Computed values

According to HSE06 hybrid DFT, the Mn_Ga–Si_Ga pair in wurtzite gallium(III) nitride [P6₃mc] (remark: shallow levels aren't counted) has a highest stable charge state of 2 e and a lowest charge at which the defect is stable of 0 e.

At the BEEF-vdW level, Ti substituting for Zr in ZrAuZn4 [P6/mmm] (1 in 6) shows an average DOS within approximately ±0.4 eV of the Fermi level of 0.430 states/eV per atom.

According to PBEsol + spin-orbit coupling, Cr3Si-type Mo₃Sn has a Δ_SC of 0.12 meV, a London length λ_L of 46 nm, a coherence length of 650 nm, a renormalized Sommerfeld coefficient γ_0(1 + λ_ep) of 7.9 mJ/(K² mol of formula units), an electronic density of states N(E_F) for both spin directions of 0.58 per eV per atom and a plasma energy ħω_p of 5.2 eV.

According to AM05, Hf₃NbCN₃ [Pm3̄m] has an average DOS within approximately ±0.2 eV of the Fermi level of 0.319 states/eV per atom.

According to r2SCAN meta-GGA, V₂ZnSi₃ [C2] has a formation enthalpy of -0.36 eV atom⁻¹.

According to r2SCAN meta-GGA, chalcopyrite MgSiN2 [I-42d] (remark: signs depend on the cell's orientation) has a lattice contribution to the linear electro-optic coefficient r63 of 1.09 pm/V and a lattice contribution to the linear electro-optic coefficient r41 of 0.54 pm/V.

At the r2SCAN meta-GGA level, MoRuSi [Pnma] shows a modulus of rigidity of 84.7 GPa, a modulus of elasticity of 230 GPa, a transverse contraction ratio of 0.36, a density of 8.94 g/cm3, a bulk modulus of 267 GPa and a universal elastic anisotropy (A_U) of 2.3.

At the r2SCAN+rVV10 level, Tl₂PbUSe₄ [P2/m] shows a m(U) of 2.01 μB.

At the r2SCAN+rVV10 level, a Sn (100) coating on MgO (110) shows a metal–substrate distance of 2.47 Å.

At the r2SCAN meta-GGA level, the (010) face of MgSn₅Te₆ [C2/m] (19.8-Å-thick slab) shows a CBM depth below vacuum of 4.15 eV.

At the r2SCAN meta-GGA level, CsKSeO₃ [P3̄m1] shows a first-neighbor distance r(Se–O) of 1.70 Å, a first-neighbor distance r(K–O) of 2.73 Å and a first-neighbor distance r(Cs–O) of 3.21 Å.

According to MACE-MPA-0 (machine-learned potential), MgSc₂Ni [P4/mmm] has a minimum optical phonon frequency ω_min at the Γ point (imaginary modes negative) of 110.7 1/cm.

According to r2SCAN meta-GGA, Zn2In2GaGe [P-1] (P-1 order with 67% unlike pairs) has an average DOS within approximately ±0.4 eV of the Fermi level of 0.336 states/eV per atom and a relative energy vs. P1 ordering of 5.248 meV per atom.

According to HSE06 + spin-orbit coupling, a GaAs₀.₉₃₇₅Sb₀.₀₆₂₅/GaAs₀.₃₁₂₅P₀.₆₈₇₅ heterostructure, coherently strained to (001)-oriented AlAs has a conduction band discontinuity ΔE_c (positive if higher in the second layer) of 0.236 eV, a valence band discontinuity ΔE_v (positive if higher in the first layer) of 0.264 eV, a computed E_g(first layer) of 1.12 eV and a computed E_g(second layer) of 1.62 eV.

At the MACE-MPA-0 (machine-learned potential) level, Mg4ZrTiO8 [P-1] shows a V/N of 12.8 A^3/atom.

At the r2SCAN meta-GGA level, Rh₅Ga₆ [Immm] shows a bare intraband plasma frequency ħω_p of 4.27 eV, a minimum unscreened plasma energy over polarizations of 3.35 eV, a lowest volume plasmon energy E_p of 18.83 eV, a −Re(ε)/Im(ε) at a wavelength of 633 nm of 0.26, a solar energy absorption of an opaque layer of 44 % and a luminous transmittance of a 10 nm thick film of 32 %.

According to HSE06 hybrid DFT, Ca6RuO8 [Fm-3m] has a computed minimum direct energy gap of 2.15 eV.

According to r2SCAN meta-GGA, Zn₃Zr₂TiN₆ [P31m] (remark: doubtful) has an effective mass of electrons of 1.57 m_e.

According to r2SCAN meta-GGA, Ca₂MgAg₂ [P4/mbm] has a d_NN(Ag–Ag) of 2.83 Å, a first-neighbor distance r(Ca–Ag) of 3.05 Å and a first-neighbor distance r(Mg–Ag) of 3.09 Å.

According to r2SCAN meta-GGA, CaPdCuAl [R3m] has an electric field gradient (EFG) V_zz at aluminum nuclei of 4.32 ×10²¹ V/m², an electric field gradient asymmetry η at the aluminum nucleus of 0.00, a magnitude of e²qQ/h at the Al site of 15.3 MHz and a frequency of the uppermost Al NQR line of 4.60 MHz.

At the r2SCAN meta-GGA level, SrCaZnAsP [Cmc2₁] (600 K) shows a lattice thermal conductivity κ_L of 1.4 W/(m·K), a κ_L (isotopically pure) of 1.4 W/(m·K), a lattice thermal conductivity at a crystallite size of 100 nm of 1.1 W/(m·K), a lattice thermal diffusivity α_L of 0.81 mm²/s, an isochoric heat capacity per unit volume of 1.70 MJ/(m³ K) and a C_v-weighted anharmonic phonon linewidth as % of frequency of 4.7.

At the r2SCAN+rVV10 level, a cubic Li (100)/cubic Ni (100) stack shows a work of separation (WoS) of 2.62 J m-2, a shortest interatomic distance across the interface of 2.52 Å and a contact potential of -1.97 eV.

According to HSEsol, Ca₇Sc₁₆RhSe₃₂ [P1̄] has a computed E_g of 0.94 eV.

At the HSE03 level, LaZn4In [Cmmm] shows an average DOS within approximately ±0.2 eV of the Fermi level of 0.250 states/eV per atom.